Q: What does r2SCAN give for ordered Ga0.5Al1.5O3 in R-3?
A: The hole Fröhlich polaron binding energy is 490 meV and the large-polaron binding energy for electrons is 155 meV.